At the r²SCAN level, La5YN6 (C2/m, monoclinic) shows a 2p orbital population per N atom (occupied states) of 4.0 and an occupied N 2p band centre relative to the VBM of -1.31 eV.
According to r²SCAN, HfMo2 (Fd-3m, cubic) has a Vzz(Hf) of 0.00 ×10²¹ V/m², a Vzz(Mo) of 1.05 ×10²¹ V/m², an asymmetry parameter of the electric field gradient at Mo of 0.00, a modulus of the molybdenum nuclear quadrupole coupling e²Qq/h of 0.556 MHz and a highest NQR transition frequency for Mo of 0.167 MHz.
At the r²SCAN level, KPdPuS3 (Cmcm) shows a ΔE to next VB (same spin) of 0.01 eV.
At the r²SCAN level, Sc3Pd (Cmcm, orthorhombic) shows a ΔEf of -0.5 eV atom⁻¹.